Task: estimate the r²SCAN result for 193Ir Mössbauer spectroscopy of Ba₂RhIrO₆ [C2/m].
Answer: site-averaged isomer shift δ_IS (rel. to Ir metal) -0.43 mm/s